WRu2Pt (space group P4/mmm, tetragonal)
functional: r²SCAN
imaginary part of the interband dielectric function at 0.5 eV: 32
imaginary part of the interband dielectric function at 0.75 eV: 44
imaginary part of the interband dielectric function at 1 eV: 61
imaginary part of the interband dielectric function at 1.25 eV: 74
imaginary part of the interband dielectric function at 1.5 eV: 55
imaginary part of the interband dielectric function at 2 eV: 48

Hf2RhGa2 (space group P4/mbm)
functional: r²SCAN
imaginary part of the interband dielectric function at 0.5 eV: 36
imaginary part of the interband dielectric function at 0.75 eV: 30
imaginary part of the interband dielectric function at 1 eV: 28
imaginary part of the interband dielectric function at 1.25 eV: 23
imaginary part of the interband dielectric function at 1.5 eV: 21
imaginary part of the interband dielectric function at 2 eV: 17